DFT results

compound & space group & system & theory & calculated electronic band gap of the surface [eV] \\
\hline
CuMnVO4 & Cmcm & (111) surface, ending in half a plane of Mn over O & r²SCAN+U & 1.25 \\
monoclinic silver vanadium oxide AgV3O8(10-1) surface & No. 11 & a half-occupied layer of Ag termination above O & r2SCAN & 0.94 \\
orthorhombic potassium gold oxide KAuO2(010) surface & No. 47 & a half-occupied layer of K termination above AuO2 & r2SCAN & 1.54 \\
K2SrNb6Cl18 & R-3 & (01-12) surface, ending in Cl over K, 2 Cl and Nb & r2SCAN & 1.19 \\
tetragonal Ba3F2In2O5(105) surface & No. 139 & a half-occupied layer of BaIn2O2 termination above Ba & r2SCAN & 1.00 \\
monoclinic Ge2MoO6(110) surface & No. 15 & Ge termination above 3 O & r²SCAN+U & 1.42 \\
hexagonal Al5C3N(10-12) surface & No. 194 & a half-occupied layer of Al termination above Al, a half-occupied layer of N, C, a half-occupied layer of Al and Al & r2SCAN & 0.00 \\